Computed values

With MACE-MPA-0 (machine-learned potential), we obtain for TiW (space group I41/amd) a unit-cell volume (8 atoms) of 129.6 Å³ and a volume per atom of 16.20 Å³.

With PET-OMAD-S (machine-learned potential), we obtain for rhombohedral Ga7P2AsSb4 (space group R3m) a volume of the unit cell (hexagonal axes, 42 atoms) of 1055 Å³.

With r²SCAN, we obtain for monoclinic CsTe3I (space group P2) a unit cell volume (5 atoms) of 240.5 Å³.

With GGA-PBEsol, we obtain for Li2Pb2S3 (space group C2/m) a volume of the unit cell of 310.4 Å³ and a number of formula units Z of 2.

Calculations on tetragonal InAl2Sb3 (space group I-4m2) with GGA-PBEsol yield a conventional cell volume of 371.9 Å³, a number of formula units Z of 2 and a volume per atom of 30.99 Å³.

With SevenNet-l3i5 (machine-learned potential), we obtain for orthorhombic Ba2TiPbO6 (space group Amm2) a conventional cell volume of 305.3 Å³ and a number of atoms in the cell of 20.

With r²SCAN, we obtain for tetragonal V4MnRu (space group P4/mmm) a cell volume of 78.54 Å³, a number of formula units Z of 1 and a volume per atom of 13.09 Å³.

Calculations on Ca3Y3MgSe8 (space group R-3m) with r2SCAN+rVV10 yield a unit cell volume (hexagonal axes) of 1157 Å³, a number of atoms in the cell of 45 and a volume per atom of 25.72 Å³.

Calculations on In2SeBr4 (space group I4/mmm) with PET-OMat-S (machine-learned potential) yield a unit-cell volume of 510.1 Å³, a number of formula units Z of 2 and a volume per atom of 36.44 Å³.

Calculations on trigonal Hf3S5Te (space group P31m) with rVV10 yield a unit cell volume of 223.0 Å³, a number of atoms in the cell of 9 and a volume per atom of 24.78 Å³.

With GGA-PBEsol, we obtain for monoclinic Ti2TaMo3 (space group Pm) a unit cell volume of 94.75 Å³ and a number of atoms in the cell of 6.

With GGA-PBEsol, we obtain for rhombohedral CaBi2ZrO6 (space group R-3) a volume of the unit cell (hexagonal axes) of 452.7 Å³, a number of formula units Z of 3 and a volume per atom of 15.09 Å³.

With SevenNet-0 (machine-learned potential), we obtain for monoclinic BaZrAs2O8 (space group C2/m) a conventional cell volume (Z = 2) of 406.6 Å³.

Calculations on monoclinic Cs4Cr3Cl12 (space group Cm) with r2SCAN+U yield a unit cell volume (38 atoms) of 1082 Å³.

With GGA-PBEsol, we obtain for monoclinic Nb2PdTe4 (space group C2/m) a unit-cell volume (Z = 2) of 321.1 Å³.

Calculations on tetragonal Co8Pt (space group I4/mmm) with PET-OMat-S (machine-learned potential) yield a unit-cell volume of 206.4 Å³ and a number of atoms in the cell of 18.

With AM05, we obtain for cubic NbPtNi4 (space group F-43m) a cell volume V (Z = 4) of 286.4 Å³.

Calculations on tetragonal YPt2Ge2 (space group P4/nmm) with rev-vdW-DF2 (remark: doubtful: it relaxed to a cell whose proportions differ from the given one's by over 8%) yield a cell volume V (Z = 2) of 187.2 Å³.

Calculations on tetragonal HgSnAs2 (space group I-42d) with GGA-PBEsol yield a conventional cell volume of 450.0 Å³ and a number of formula units Z of 4.

With GGA-PBEsol, we obtain for Na4MnN2S (space group P4/mmm) a unit-cell volume of 121.0 Å³ and a number of formula units Z of 1.

With PET-OMAD-S (machine-learned potential), we obtain for rhombohedral NaAg4Sb2 (space group R-3m) a cell volume V (hexagonal axes) of 460.8 Å³ and a number of atoms in the cell of 21.

With PW91, we obtain for tetragonal Mg2SnP2 (space group P-4m2) a unit cell volume of 107.1 Å³, a number of atoms in the cell of 5 and a volume per atom of 21.43 Å³.

With SCAN0, we obtain for ZnTaNbN4 (space group Imma) a volume of the unit cell of 327.9 Å³ and a number of atoms in the cell of 28.

With PET-OMat-S (machine-learned potential), we obtain for HfZrZnN (space group C2/m) a cell volume V (Z = 4) of 254.9 Å³.

With r2SCAN+rVV10, we obtain for CsNaZnTe2 (space group C2/c) a unit cell volume of 718.0 Å³ and a number of formula units Z of 4.

With r2SCAN+rVV10, we obtain for monoclinic NiCoP2S6 (space group C2) a volume of the unit cell (Z = 2) of 374.8 Å³.

With r²SCAN, we obtain for cubic MoW3O8 (space group Pm-3m) a unit cell volume of 120.1 Å³ and a number of formula units Z of 1.

Calculations on orthorhombic Pd3AgZn4 (space group Pmmm) with r²SCAN yield a unit cell volume (8 atoms) of 114.4 Å³.

Calculations on tetragonal Ag2PbBr4 (space group P4/mmm) with r²SCAN yield a conventional cell volume of 207.6 Å³ and a number of formula units Z of 1.

With PET-OMat-S (machine-learned potential), we obtain for tetragonal NpPd2Ge2 (space group I4/mmm) a cell volume V of 186.4 Å³ and a number of atoms in the cell of 10.

With HSE06, we obtain for orthorhombic barium chromate (space group Cmcm) a conventional cell volume (24 atoms) of 433.2 Å³.

With r2SCAN+rVV10, we obtain for rhombohedral HgPtF6 (space group R-3) a volume of the unit cell (hexagonal axes, Z = 3) of 327.1 Å³ and a volume per atom of 13.63 Å³.